Calculated properties

DFT-PBEsol predicts that LaYBC₂ [#107] has a unit cell volume of 154.0 Å³ and a number of atoms in the cell of 10.
r2SCAN+D3(BJ) gives TaVSe₄ [#10] a unit cell volume (Z = 1) of 130.1 Å³.
DFT-PBEsol predicts that CaPtAl2 [Cmcm] has a unit cell volume (Z = 4) of 310.6 Å³ and a volume per atom of 19.41 Å³.
DFT-HSE06 predicts that Ti3(AsO4)4 [Fd-3] has a unit cell volume of 2990 Å³, a number of formula units Z of 8 and a volume per atom of 16.25 Å³.
r2SCAN+rVV10 predicts that C₆H₁₁N₂O₄P [#20] has a unit cell volume of 853.4 Å³, a number of atoms in the cell of 96 and a volume per atom of 8.890 Å³.
DFT-r2SCAN predicts that TiCu₃Al₂ [#164] has a unit cell volume of 80.46 Å³ and a number of formula units Z of 1.
DFT-r2SCAN predicts that BeAg₂SiS₄ [#82] has a unit cell volume of 305.7 Å³ and a number of atoms in the cell of 16.
DFT-r2SCAN gives YZrW₄ [#216] a unit cell volume of 460.1 Å³ and a number of atoms in the cell of 24.
DFT-r2SCAN gives Hf₅Ta₃N₁₂ [#6] a unit cell volume of 227.0 Å³ and a number of formula units Z of 1.
GFN1-xTB (tight binding) gives NbMoS3Se [P3m1] a unit cell volume (6 atoms) of 104.4 Å³ and a volume per atom of 17.40 Å³.
DFT-r2SCAN gives LuGe [Cmcm] a unit cell volume of 167.7 Å³ and a number of atoms in the cell of 8.
DFT-PBEsol predicts that ordered Ga₀.₇₅Al₀.₂₅P [#156] has a unit cell volume (8 atoms) of 161.4 Å³ and a volume per atom of 20.17 Å³.
DFT-PBE predicts that CaPdBr₆ [#148] has a unit cell volume (hexagonal axes) of 719.6 Å³, a number of atoms in the cell of 24 and a volume per atom of 29.98 Å³.
DFT-r2SCAN predicts that Mg₄CdSe₅ [#160] has a unit cell volume (hexagonal axes) of 802.0 Å³, a number of formula units Z of 3 and a volume per atom of 26.73 Å³.
PET-OMat-S (machine-learned potential) gives HfPb₂GeO₈ [#35] a unit cell volume of 308.6 Å³, a number of atoms in the cell of 24 and a volume per atom of 12.86 Å³.
DFT-r2SCAN gives Pu₃Ga [#221] (remark: not the ground state) a unit cell volume of 98.49 Å³, a number of formula units Z of 1 and a volume per atom of 24.62 Å³.
r2SCAN+U predicts that Na2MgCrF7 [Imma] has a unit cell volume (44 atoms) of 537.7 Å³.
DFT-r2SCAN gives ordered Pt₂Ga₀.₅Al₀.₅Ge [#6] a unit cell volume (8 atoms) of 128.2 Å³.
DFT-PBEsol gives K₂TlFeO₄ [#82] (remark: not the ground state) a unit cell volume of 275.2 Å³ and a number of atoms in the cell of 16.
DFT-PBEsol gives InB₃P₄ [#115] a unit cell volume of 114.3 Å³ and a number of formula units Z of 1.
DFT-PBEsol gives L21 Ni₂MnGa a unit cell volume of 186.5 Å³ and a number of atoms in the cell of 16.
DFT-PBEsol predicts that CdZn2Se3 [P31m] has a unit cell volume (12 atoms) of 290.0 Å³.
r2SCAN+rVV10 gives gamma-TiCu [P4/nmm] a unit cell volume (Z = 2) of 55.84 Å³ and a volume per atom of 13.96 Å³.
r2SCAN+rVV10 gives K₂MnNp₂Se₆ [#12] a unit cell volume of 662.9 Å³, a number of atoms in the cell of 22 and a volume per atom of 30.13 Å³.
DFT-PBEsol predicts that Sr₂CdSb₂ [#36] has a unit cell volume (Z = 4) of 651.8 Å³.
DFT-r2SCAN gives Ti₄SiC₂ [#194] a unit cell volume (14 atoms) of 182.0 Å³.
HSE06+D3(BJ) predicts that AsSbSeTe₂ [#12] has a unit cell volume (20 atoms) of 531.5 Å³ and a volume per atom of 26.57 Å³.
PET-MAD-S 1.6 (machine-learned potential) gives ordered SnS₀.₂₅Se₀.₂₅Te₀.₅ [#25] a unit cell volume of 238.7 Å³ and a number of atoms in the cell of 8.
r2SCANh gives ErPt2 [Fd-3m] a unit cell volume (24 atoms) of 435.4 Å³.
SevenNet-l3i5 (machine-learned potential) predicts that In5As3SO2 [Pmm2] has a unit cell volume (11 atoms) of 300.5 Å³.
r2SCAN+rVV10 gives Bi2Te3-type In2Te3 [R-3m] a unit cell volume (hexagonal axes, 15 atoms) of 464.1 Å³ and a volume per atom of 30.94 Å³.
DFT-r2SCAN predicts that BaMgAu₂Sn [#119] has a unit cell volume of 255.7 Å³ and a number of formula units Z of 2.